r²SCAN run on PtGe₂ [Pnnm], (100) surface plane finished: work function Φ = 4.65 eV